At the r2SCAN+rVV10 level, TaNb2Ga2 in No. 127 shows a total spin moment of 0.00 μB per formula unit.
At the r2SCAN+rVV10 level, Pb6O(BO3)3Br in Pbcm shows a total spin moment of 0.00 μB per formula unit.
According to GGA-PBEsol, YCo2Cu2Al in No. 65 (remark: the magnetic order is undecided) has a total spin moment of 0.00 μB per formula unit.
According to DFT-LDA, Ca2CoNi3 in No. 12 has a total spin moment of 0.00 μB per formula unit.
At the LAK level, Heusler Rh2MnGe in Fm-3m shows a total spin moment of 5.05 μB per formula unit.
At the r2SCAN+rVV10 level, Y2Ag2USe6 in No. 2 shows a total spin moment of 2.00 μB per formula unit.
According to r²SCAN, NdFeSi3 in No. 42 (remark: another spin order may be lower) has a total spin moment of 3.22 μB per formula unit.
According to r²SCAN, Mn3NiRh2As3 in No. 38 has a total spin moment of 0.00 μB per formula unit.